PBEsol run on tetragonal WCo3PtPd3 (P-4m2, No. 115) (remark: another spin order may be lower) finished: net magnetic moment per formula unit = 3.17 μB
vdW-DF-cx run on orthorhombic HfSc2Mn3Ge3 (Amm2, No. 38) (remark: another spin order may be lower) finished: total spin moment = 7.17 μB per formula unit
r2SCAN run on orthorhombic Ra2CeO4 (Pbam, No. 55) finished: total spin moment = 0.00 μB/formula unit
LDA run on trigonal Co6Pd2SiGe3 (P3m1, No. 156) finished: net magnetic moment per formula unit = 0.00 μB
r2SCAN run on tetragonal V3Al (P4/mmm, No. 123) finished: net moment per formula unit = 0.00 μB
rVV10 run on Fe2Co3Ni (C2/m) (remark: another spin order may be lower) finished: total spin moment per formula unit = 10.40 μB
r2SCAN run on Ni7InS16 (R-3) finished: magnetic moment = 1.96 μB per formula unit
r2SCAN run on trigonal TaNbN (P3m1, No. 156) finished: total spin moment = 0.00 μB/formula unit
HSEsol run on orthorhombic K2Li3InTe4 (Pmc21, No. 26) finished: total magnetic moment = 0.00 μB per formula unit
r2SCAN run on NaCrSi2O6 pyroxene finished: net moment = 3.0 μB per formula unit
r2SCAN run on orthorhombic Lu2Ir2Ga (Immm, No. 71) finished: magnetic moment = 0.00 μB per formula unit
LDA run on cubic AgCuCoSn (F-43m, No. 216) finished: total magnetic moment per formula unit = 0.39 μB